Simulation summary

[DFT-PBEsol] dysprosium vanadate (DyVO4) (#141): unit cell volume (Z = 4) = 315.8 Å³
[HISS] C2NTaZr2 (#139): unit cell volume (12 atoms) = 142.6 Å³